{"compound": "V12GaSi3", "space_group": "Pmmm", "method": "r2SCAN", "mean Bader charge (V) [e]": 0.47, "mean Bader charge (Ga) [e]": -1.21, "mean Bader charge (Si) [e]": -1.48}
{"compound": "ordered In₀.₇₅Al₀.₂₅As₀.₅Sb₀.₅", "space_group": "P4̄m2, #115", "system": "+1.2% uniaxial strain along [100]", "method": "r2SCAN", "theoretical band gap [eV]": 0.23}
{"compound": "PbAs₂O₆", "space_group": "P3̄1m, #162", "system": "molybdenum dopant on an arsenic site", "method": "r2SCAN with HSE06 band edges", "emission width at 300 K (electron capture at charge +1) [eV]": 0.57}
{"compound": "PbTa2O6", "space_group": "R-3m", "method": "r2SCANh", "volume [Å³ per atom]": 13.5}
{"compound": "Rb2Tl2PbBr6", "space_group": "C2/m", "method": "r2SCAN+rVV10", "volume [Å³ per atom]": 38.8}
{"compound": "Hf2GaN", "space_group": "R-3m", "method": "PET-OMat-S (machine-learned potential)", "elastic constant C44 [GPa]": 74.22, "Poisson's ratio (Hill average)": 0.280, "longitudinal speed of sound in a polycrystal [km/s]": 4.662, "transverse speed of sound in a polycrystal [km/s]": 2.578, "elastic Debye temperature [K]": 342.3}
{"compound": "Pb₃Se₂Te", "space_group": "P3̄m1, #164", "method": "PBEsol", "remark": "without LO-TO splitting", "top optical phonon [cm⁻¹]": 142}
{"compound": "RhPTe", "space_group": "Pca21", "method": "r2SCAN", "nearest neighbours (Rh–P) [Å]": 2.38, "nearest neighbours (P–Te) [Å]": 2.51}